Simulation summary

| formula | symmetry | method | result |
|---|---|---|---|
| orthorhombic CsSrP | Pnma | r2SCAN | volume of the conventional unit cell 425.6 Å³; number of atoms in the cell 12 |
| HfNb9C2P7SBr | R3m | r2SCAN+D4 | conventional cell volume (hexagonal axes) 997.9 Å³; number of formula units Z 3 |
| monoclinic Ba3WO6 | P2_1/c | HSE06 | volume of the unit cell (Z = 2) 337.4 Å³ |
| tetragonal K3VO4 | I-42m | PBEsol | cell volume (16 atoms) 317.1 Å³ |
| PrFe2Se4 | Cccm | PBE | unit cell volume (28 atoms) 667.8 Å³ |
| Zr4AuGe | I422 | HSE06 | cell volume V (12 atoms) 247.1 Å³ |
| GeS | P63mc | vdW-DF-C09 | volume of the unit cell (4 atoms) 99.69 Å³; volume per atom 24.92 Å³ |
| MgHg2Cl6 | C2/m | HSE06+D3(BJ) | volume of the conventional unit cell 433.1 Å³; number of formula units Z 2; volume per atom 24.06 Å³ |
| orthorhombic HgSO4 | Pmn2_1 | r2SCAN | volume of the unit cell (12 atoms) 154.2 Å³ |
| orthorhombic CaZn2 | Imma | RPBE | cell volume 268.9 Å³; number of atoms in the cell 12 |
| monoclinic Ca4Cu3AuGa2 | Cm | PBEsol | unit cell volume 411.9 Å³; number of formula units Z 2 |
| orthorhombic Mg3AlSc2Cd2 | Immm | PET-OMAD-S (machine-learned potential) | cell volume 326.5 Å³; number of formula units Z 2; volume per atom 20.40 Å³ |
| AlB2 | P6/mmm | PET-OMAD-S (machine-learned potential) | unit-cell volume 25.35 Å³; number of atoms in the cell 3 |
| LaW2Ge2C | P4/mmm | HISS+SOC | unit cell volume 100.1 Å³; number of formula units Z 1 |
| monoclinic Cs7Mo3O13 | P2_1/m | r2SCAN+U | volume of the conventional unit cell 1110 Å³; number of formula units Z 2 |
| Ag23Cd15Zn6S9 | P-4m2 | r2SCAN+rVV10 | unit cell volume 1022 Å³; number of formula units Z 1 |